Simulation summary

La1 N5 Si3 (P212121) by r2SCAN -> average La vibrational frequency ωav 122 1/cm, average Si vibrational frequency ωav 538 1/cm, average N vibrational frequency ωav 618 1/cm
Ge2 Mn1 O7 Sr2 (P-421m) by r2SCAN+U -> average Sr vibrational frequency ωav 119 1/cm, average Mn vibrational frequency ωav 208 1/cm, average Ge vibrational frequency ωav 294 1/cm, average O vibrational frequency ωav 430 1/cm
Ag1 Ga1 Ge1 O4 (I-4) by r2SCAN -> average Ag vibrational frequency ωav 78 1/cm, average Ga vibrational frequency ωav 249 1/cm, average Ge vibrational frequency ωav 293 1/cm, average O vibrational frequency ωav 466 1/cm
HfFeRuGe (F-43m) by r2SCAN -> average Hf vibrational frequency ωav 152 1/cm, average Fe vibrational frequency ωav 222 1/cm, average Ru vibrational frequency ωav 199 1/cm, average Ge vibrational frequency ωav 180 1/cm
LaNiBN (P4/nmm) by r2SCAN -> average La vibrational frequency ωav 131 1/cm, average Ni vibrational frequency ωav 189 1/cm, average B vibrational frequency ωav 511 1/cm, average N vibrational frequency ωav 439 1/cm
Mn1 S3 Zr1 (P21/m) by r2SCAN -> average Mn vibrational frequency ωav 141 1/cm, average Zr vibrational frequency ωav 173 1/cm, average S vibrational frequency ωav 250 1/cm
half-Heusler GdNiSb by r2SCAN -> first moment of the normalized phonon density of states 133 1/cm, Debye temp. (from avg. phonon frequency) 255 K, width of the largest phonon bandgap 0 1/cm, phonon zero-point energy EZP 24.7 meV/atom, gravimetric heat capacity at constant volume (298 K) 0.214 kJ/(kg K)
Cl1 Er1 O3 Se1 (Pnma) by r2SCAN -> average Er vibrational frequency ωav 132 1/cm, average Se vibrational frequency ωav 260 1/cm, average Cl vibrational frequency ωav 147 1/cm, average O vibrational frequency ωav 436 1/cm
Ag1 As1 S1 Se1 (Pm) by r2SCAN -> average Ag vibrational frequency ωav 59 1/cm, average As vibrational frequency ωav 151 1/cm, average Se vibrational frequency ωav 125 1/cm, average S vibrational frequency ωav 204 1/cm
Pt2In3 (P-3m1) by r2SCAN -> average Pt vibrational frequency ωav 88 1/cm, average In vibrational frequency ωav 123 1/cm
CaMg6ZnO8 (P4/mmm) by r2SCAN -> average Ca vibrational frequency ωav 326 1/cm, average Mg vibrational frequency ωav 320 1/cm, average Zn vibrational frequency ωav 166 1/cm, average O vibrational frequency ωav 411 1/cm
Ba1 Ga2 Se4 (I422) by r2SCAN+rVV10 -> average Ba vibrational frequency ωav 80 1/cm, average Ga vibrational frequency ωav 179 1/cm, average Se vibrational frequency ωav 140 1/cm